Simulation summary

| crystal | symmetry | case | theory | remark | result | lab value |
|---|---|---|---|---|---|---|
| In$_{2}$AsP | I$\bar{4}$2d, tetragonal | oxygen substituting for phosphorus ($\mathrm{O_{P}}$), in the growth environment that most promotes this defect | r²SCAN+rVV10 with HSE06 band edges | - | formation energy (charge +1, Fermi level at VBM) 0.92 eV; formation energy (charge 0, Fermi level at VBM) 1.78 eV; formation energy (charge -1, Fermi level at VBM) 2.92 eV | - |
| La$_{4}$GeTe$_{3}$ | Cmmm, orthorhombic | - | r²SCAN+rVV10, from the optical spectrum | - | free-carrier plasma energy 3.18 eV | - |
| BaGeN$_{2}$ | I$\bar{4}$2d, tetragonal | - | derived from HSE06+D3, and from the study of doping limits (r²SCAN, against HSE06's band edges) | - | separation of the n-type and p-type Fermi-level pinning energies 1.21 eV | - |
| AlGaAu$_{2}$Ca | P4/nmm, tetragonal | - | DFT-r2SCAN | - | heat of formation -0.6 eV per atom | - |
| ZnBe$_{3}$Ta$_{2}$ | R$\bar{3}$m, rhombohedral | (11$\bar{2}$3) facet | r²SCAN+rVV10 | - | specific surface energy 2.9 J m-2 | - |
| AlAu$_{6}$Ti | C2/m, monoclinic | - | DFT-r2SCAN | - | abs(m$_{spin}$) on Ti (SOC) 0.30 μ_B | - |
| SrY2ZnO5 | Imm2 | - | DFT-r2SCAN | - | heat of formation -3.1 eV per atom | - |
| MoPd6Ag | P4/mmm | - | DFT-r2SCAN | - | electric field gradient V$_{zz}$ at Mo 1.24 ×10²¹ V/m²; Mo-site field-gradient asymmetry parameter 0.00; absolute value of eQV_zz/h at the molybdenum nucleus 0.662 MHz; frequency of the uppermost Mo NQR line 0.199 MHz; electric field gradient V$_{zz}$ at Ag 2.47 ×10²¹ V/m²; Ag-site field-gradient asymmetry parameter 0.00 | - |
| U$_{2}$Pb$_{3}$Se$_{8}$ | C2/m, monoclinic | - | r²SCAN+rVV10 | - | total magnetic moment per atom 0.0 μB/atom | - |
| reppiaite (Mn$_{5}$V$_{2}$O$_{12}$H$_{4}$) | - | - | r²SCAN+U | - | electron density-of-states effective mass 16 m_0; CB effective density of states at room temperature 1.6e+21 cm^-3; energy difference from the first conduction band to the next with the same spin 0.00 eV; hole DOS mass m$_{dh}$ 15 m_0; hole effective density of states (Nv) at room temperature 1.5e+21 cm^-3; ΔE to next VB (same spin) 0.18 eV | - |
| ScAm6O12 | R-3 | - | DFT-r2SCAN | - | elastic constant C$_{15}$ 4.8 GPa | - |
| Ga$_{2}$In$_{2}$N$_{3}$As | Pmm2, orthorhombic | biaxially strained by +3.6% in the (010) plane | MS2 | - | D(E) averaged from about 0.2 eV below to about 0.2 eV above E$_{F}$ 0.143 states/eV per atom | - |
| C10H8Cl2CuI2N2 | P-1 | +1% uniaxial strain along [100] | PBEsol+DMFT | - | largest paramagnetic-state d-shell local moment at long times 0.709 μ_B; max. d-shell μ$_{inst}$ 0.861 μ_B | - |
| Au2Sb3Xe2F19 | P-1 | - | r²SCAN+rVV10 | - | E(VB) − E(VB−1) 0.65 eV | - |
| C$_{22}$H$_{17}$As | P2$_{1}$, monoclinic | - | r²SCAN+rVV10 | - | electron density-of-states effective mass 8.2 m_0; CB effective density of states at room temperature 5.9e+20 cm^-3; gap to the next-higher conduction band 0.00 eV; m$_{h}$* 19 m_0; hole DOS mass m$_{dh}$ 9.8 m_0; hole effective density of states (Nv) at room temperature 7.7e+20 cm^-3 | - |
| NbGaMg$_{2}$N$_{4}$ | Pmn2$_{1}$, orthorhombic | - | DFT-r2SCAN | - | absolute value of eQV_zz/h at the gallium nucleus 7.33 MHz; frequency of the uppermost Ga NQR line 3.80 MHz; electric field gradient V$_{zz}$ at Nb 6.29 ×10²¹ V/m²; Nb-site field-gradient asymmetry parameter 0.86; absolute value of eQV_zz/h at the niobium nucleus 48.6 MHz; frequency of the uppermost Nb NQR line 7.60 MHz | - |
| aluminum nitride (AlN) | P4$_{2}$/mnm, tetragonal | - | DFT-HSE06 | - | calculated VBM–CBM gap 5.2 eV | AlN (2H, P63mc): band gap = 6.2 eV (direct) |
| U$_{2}$CeK$_{3}$O$_{9}$ | P3m1, trigonal | - | r²SCAN+U | - | spin contribution to the total magnetic moment with SOC 0.94 μB per formula unit | - |
| Sc$_{6}$ON$_{5}$ | C2/m, monoclinic | - | DFT-r2SCAN | metallic, and in good metals electrons carry most of the heat | Pugh's ductility index (B/G) 1.29; P-wave velocity V$_{P}$ 9.91 km/s; sound velocity v$_{T}$ (shear mode) 6.12 km/s; average acoustic velocity 6.75 km/s; Θ$_{D}$ 896 K; minimal lattice thermal conductivity (k$_{min}$) 2.5 W m⁻¹ K⁻¹ | - |
| maricite-type VMgAgO$_{4}$ | - | silicon substituting for vanadium ($\mathrm{Si_{V}}$) | r²SCAN with HSE06 band edges | further charges may be stable | zero-phonon line for electron capture in charge state 0 2.78 eV; lattice reorganization energy λ (e⁻ capture, initial q = 0) 0.72 eV; ⟨ħω⟩ (e⁻ capture, initial q = 0) 64 meV; Huang–Rhys factor (lower bound) for electron capture in the 0 charge state 11.3; classical energy barrier to non-radiative electron capture by the defect in charge state 0 1.48 eV; photoluminescence peak energy for radiative recombination of a conduction-band electron with the defect in charge state 0 2.06 eV | - |
| orthorhombic PZO | - | hydrogen interstitial defect ($\mathrm{H_{i}}$) | DFT-HSE06 | further charges may be stable | (−1/+1) level relative to the valence band maximum 3.10 eV; (−1/+1) level's depth below the conduction band minimum 0.78 eV | - |
| bismuth ruthenate pyrochlore | - | - | PBEsol+DMFT at 600 K, paramagnetic | - | mass renormalisation factor within DMFT 2.25; linear specific-heat coefficient γ (DMFT, per f.u.) 20.5 mJ/(mol K²); largest single-axis instantaneous local moment from dynamical mean-field theory 1.79 μ_B; DMFT long-time local moment along one axis in the paramagnetic state, maximum over sites 1.00 μ_B; DMFT gap in the paramagnetic phase 0.0 eV | - |
| Zn$_{2}$Ru$_{2}$YC | P4/mmm, tetragonal | phosphorus substituting for carbon ($\mathrm{P_{C}}$), sublattice concentration 1/4 | DFT-PBEsol | - | D(E) averaged from about 0.4 eV below to about 0.4 eV above E$_{F}$ 0.400 states/eV per atom | - |
| InV(PO4)2 | C2/m, #12 | - | r²SCAN+U | - | energy above the convex hull 0.0 meV/atom; crystal density 4.30 g cm⁻³ | - |